Formula, Symmetry, Theory, Result
WHf3S4Se4, Cc, r²SCAN, volume of the conventional unit cell 1106 Å³; number of atoms in the cell 48
BiSbSeTe2, P2/m, HSE06+D3, unit-cell volume 315.4 Å³; number of formula units Z 2